Simulation summary

Task: estimate the PET-OMat-S (machine-learned potential) result for NaC (I41/acd).
Answer: cell volume 582.2 Å³ and number of atoms in the cell 32

Q: What does GGA-PBEsol give for NaAgGa2Te4 (I-42m)?
A: The volume of the unit cell is 503.8 Å³ and the number of formula units Z is 2.

Q: What does GGA-PBEsol give for Sr2Ga2Si2PN5 (P1)?
A: The volume of the conventional unit cell (12 atoms) is 168.9 Å³ and the volume per atom is 14.07 Å³.

Q: What does r2SCAN+U give for Mn4F11 (P1)?
A: The unit cell volume (15 atoms) is 190.2 Å³.

Q: What does GGA-PBEsol give for Rh2O3(II)-type indium oxide?
A: The volume of the conventional unit cell is 247.6 Å³, the number of formula units Z is 4 and the volume per atom is 12.38 Å³.

Task: estimate the GGA-PBEsol result for GaBAsSb (Immm).
Answer: volume of the conventional unit cell 145.2 Å³ and number of atoms in the cell 8

Task: estimate the GGA-PBEsol result for Fe2CoPt2Ni3 (Pmmm).
Answer: unit cell volume 95.44 Å³ and number of formula units Z 1

Task: estimate the vdW-DF-cx result for Sc2Al3InN6 (Cm).
Answer: unit-cell volume (Z = 2) 246.4 Å³ and volume per atom 10.27 Å³

Task: estimate the r²SCAN result for TiO2 (Fd-3m).
Answer: volume of the conventional unit cell (Z = 8) 581.3 Å³ and volume per atom 24.22 Å³

Task: estimate the PET-OMat-S (machine-learned potential) result for Hf3Fe4Al (R-3m).
Answer: conventional cell volume (hexagonal axes) 347.0 Å³ and number of atoms in the cell 24

Q: What does r²SCAN give for Sc5Au4In (P4/mmm)?
A: The cell volume V is 200.0 Å³ and the number of formula units Z is 1.

Q: What does MACE-MPA-0 (machine-learned potential) give for Ca2CdSnN (P4/mmm)?
A: The conventional cell volume is 110.8 Å³, the number of atoms in the cell is 5 and the volume per atom is 22.16 Å³.